First-principles data

Formula	Symmetry	Method	Remark	Result
Ru2Ni3	No. 12	r2SCAN	doubtful	volume of the unit cell 120.3 Å³; number of formula units Z 2; volume per atom 12.03 Å³
RuMo3Si8	No. 65	PET-OMat-S (machine-learned potential)	-	volume of the conventional unit cell 367.3 Å³; number of formula units Z 2
Sr3ZrHfTiO9	No. 38	MACE-MPA-0 (machine-learned potential)	-	volume of the conventional unit cell (30 atoms) 413.6 Å³
HfTi3Ni4Sn4	No. 215	PET-OMAD-S (machine-learned potential)	-	volume of the conventional unit cell 207.1 Å³; number of formula units Z 1; volume per atom 17.26 Å³
perovskite LiEuH3	-	r2SCAN	-	unit cell volume (Z = 1) 51.50 Å³
LaIrSi3	I4mm	LDA	-	unit-cell volume 174.7 Å³; number of formula units Z 2
YSc2Al3N6	No. 38	r2SCAN	-	cell volume (Z = 2) 256.0 Å³
DyRhSi	No. 109	r2SCAN	-	unit cell volume 234.7 Å³; number of formula units Z 4; volume per atom 19.56 Å³
Sr4Te3	No. 166	PET-OMat-S+D3(BJ) (machine-learned potential)	-	cell volume (hexagonal axes) 837.7 Å³; number of formula units Z 3
CuAuClI	No. 25	MACE-MPA-0+D3(BJ) (machine-learned potential)	-	conventional cell volume (4 atoms) 104.0 Å³
NaIrS2	No. 164	PET-MAD-S 1.6+D3(BJ) (machine-learned potential)	-	volume of the unit cell 70.13 Å³; number of formula units Z 1; volume per atom 17.53 Å³
Fe7Co	No. 229	r2SCAN	-	unit cell volume 185.0 Å³; number of atoms in the cell 16